Calculated properties

DFT (r2SCAN) gives cubic LaMgZnAl [F-43m] an atomic volume of 22.7 Å3/atom. DFT (r2SCAN) predicts that trigonal RhIrAsO6 [P-31c] has a net spin magnetisation including spin-orbit coupling of 0.48 μB per formula unit. r2SCAN+rVV10 predicts that C3H6LiO7P [P-1] has an elastic stiffness C24 of -3.7 GPa, an elastic stiffness C25 of -3.0 GPa, an elastic stiffness C26 of -1.5 GPa, an elastic stiffness C34 of -3.2 GPa, an elastic stiffness C35 of 1.8 GPa and an elastic stiffness C36 of -1.1 GPa. r2SCAN+rVV10 predicts that triclinic C15H8BrNS2 [P-1] has an elastic stiffness C44 of 2.3 GPa, an elastic stiffness C55 of 11.2 GPa, an elastic stiffness C66 of 4.5 GPa, an elastic stiffness C14 of 0.5 GPa, an elastic stiffness C15 of 1.8 GPa and an elastic stiffness C16 of -4.3 GPa. r2SCAN+rVV10 gives trigonal TaPtS3Se [P3m1] a minimum optical phonon frequency ω_min at the Γ point (imaginary modes negative) of 25.66 cm-1. DFT (r2SCAN) gives monoclinic SrPdO(AsO4) [C2/c] a shortest As–O bond length of 1.68 Å, a shortest Pd–O bond length of 1.89 Å and a shortest Sr–O bond length of 2.58 Å. DFT (r2SCAN) gives hexagonal Ba4Nd4Zn3PtO15 [P6_3mc] a shortest Zn–O bond length of 1.92 Å, a shortest Pt–O bond length of 2.01 Å, a shortest Nd–O bond length of 2.33 Å and a shortest Ba–O bond length of 2.73 Å. r2SCAN+rVV10 predicts that PdTeI2 [P-1] has an average QTAIM charge of Pd of -0.03 e, an average QTAIM charge of Te of 0.45 e and an average QTAIM charge of I of -0.21 e. DFT (r2SCAN) predicts that KNaCu2Se2 [P-3m1] has an electron effective mass m* of 0.13 m0. DFT (r2SCAN) gives monoclinic Ti6Nb2Al [C2/m] an elastic stiffness C11 of 158 GPa, an elastic stiffness C12 of 118 GPa, an elastic stiffness C13 of 111 GPa, an elastic stiffness C22 of 138 GPa, an elastic stiffness C23 of 120 GPa and an elastic stiffness C33 of 160 GPa. r2SCAN+SOC gives CB electrons in monoclinic niobium dioxide (NbO2) [P2_1/c] (remark: The undoped crystal's own electrons and holes change the coefficient by 10 μV/K or more up to 10¹⁹ per cm³ at 600 K and up to 10²⁰ at 900 K, and the second set's often at heavier doping and lower temperature too. Those values hang on the gap, and on giving electrons and holes the same relaxation time. r2SCAN usually makes a gap too narrow. HSE06 gives these bands a gap of 1.16 eV) a peak thermoelectric power factor per relaxation time at room temperature of 12 ×10¹⁰ W/(m K² s), a peak thermoelectric power factor per relaxation time at 600 K of 37 ×10¹⁰ W/(m K² s) and a peak thermoelectric power factor per relaxation time at 900 K of 65 ×10¹⁰ W/(m K² s). HSE06+SOC gives holes in tetragonal BaAl4Sb2O12 [I4/m] a Seebeck coefficient S at T = 600 K and doping concentration 1e+18 cm⁻³ of 668 μV/K, a Seebeck coefficient S at T = 600 K and doping concentration 1e+19 cm⁻³ of 470 μV/K, a Seebeck coefficient S at T = 600 K and doping concentration 1e+20 cm⁻³ of 274 μV/K and a Seebeck coefficient S at T = 600 K and doping concentration 1e+21 cm⁻³ of 90 μV/K.